[HSE06] scheelite-type potassium perrhenate, (110) face, O termination above O, from the bulk band edges: valence band maximum below the vacuum level = 8.85 eV
[r2SCAN] monoclinic CaP4O11 (P21/c): elastic stiffness C46 = 0.3 GPa